Calculated properties

crystal & symmetry & method & remark & result & experiment \\
\hline
sillenite Bi₁₂GeO₂₀ & - & DFT-r2SCAN & signs depend on the cell's orientation & e14 -1.08 C m⁻² & piezoelectric coefficient e14 0.99 C/m² (single crystal, 300 K) \\
MoS₃SeW & No. 187 & r²SCAN+rVV10 and r²SCAN & signs depend on the cell's orientation & e22 0.09 C m⁻² & - \\
CdHgS₂ & No. 31 & r²SCAN+rVV10 and r²SCAN & signs depend on the cell's orientation & e15 0.31 C m⁻²; e24 0.28 C m⁻²; e31 0.39 C m⁻²; e32 0.36 C m⁻²; e33 -0.62 C m⁻² & - \\
Ca₈N₄Se & No. 216 & DFT-r2SCAN & signs depend on the cell's orientation & e14 -0.58 C m⁻² & - \\